Pt2Si (space group P-62m); GGA-PBEsol; elastic constant C33 256.6 GPa; elastic constant C44 100.6 GPa; Poisson's ratio (Hill average) 0.410; longitudinal speed of sound in a polycrystal 4.279 km/s; transverse speed of sound in a polycrystal 1.669 km/s; elastic Debye temperature 231.7 K
ordered In0.5Al0.5P (space group P-4m2, no. 115); GGA-PBEsol; elastic constant C33 107.5 GPa; elastic constant C44 49.83 GPa; Poisson's ratio (Hill average) 0.287; Vickers hardness (empirical estimate) 5.755 GPa; longitudinal speed of sound in a polycrystal 5.848 km/s; transverse speed of sound in a polycrystal 3.199 km/s
BaHI (space group P4/nmm, no. 129); GGA-PBEsol; elastic constant C33 36.30 GPa; elastic constant C44 18.87 GPa; Poisson's ratio (Hill average) 0.255; longitudinal speed of sound in a polycrystal 3.125 km/s; transverse speed of sound in a polycrystal 1.792 km/s; elastic Debye temperature 196.7 K
NbZr2TiN4 (space group P4/mmm); r²SCAN; elastic constant C33 564.0 GPa; elastic constant C44 134.6 GPa; Poisson's ratio (Hill average) 0.257; longitudinal speed of sound in a polycrystal 8.415 km/s; transverse speed of sound in a polycrystal 4.813 km/s; elastic Debye temperature 712.6 K
Zr2NbCN2 (space group I4mm, no. 107); GGA-PBEsol; elastic constant C33 596.7 GPa; elastic constant C44 134.9 GPa; Poisson's ratio (Hill average) 0.241; longitudinal speed of sound in a polycrystal 8.186 km/s; transverse speed of sound in a polycrystal 4.780 km/s; elastic Debye temperature 696.4 K
TaNb2CN2 (space group P-6m2, no. 187); GGA-PBEsol; elastic constant C33 823.0 GPa; elastic constant C44 179.2 GPa; Drude plasma energy (mean over directions) 3.995 eV; Drude plasma energy (in the basal plane) 4.708 eV; resistivity times mean free path, ρλ (mean over directions) 13.48 10⁻¹⁶ Ω m²; resistivity times mean free path, ρλ (in the basal plane) 10.08 10⁻¹⁶ Ω m²
ordered Zr0.5Hf0.5C (space group P-6m2, no. 187); GGA-PBEsol; elastic constant C33 351.8 GPa; elastic constant C44 192.0 GPa; Poisson's ratio (Hill average) 0.243; longitudinal speed of sound in a polycrystal 6.732 km/s; transverse speed of sound in a polycrystal 3.921 km/s; elastic Debye temperature 558.8 K
ZnGeN2 (space group R-3m, no. 166), -0.5% isotropic strain within the (0001) plane; GGA-PBEsol; elastic constant C33 433.3 GPa; elastic constant C44 56.57 GPa; energy relative to the unstrained cell 1.015 meV/atom; mean in-plane stress, positive in tension -2.698 GPa; Poisson's ratio (Hill average) 0.297; longitudinal speed of sound in a polycrystal 7.058 km/s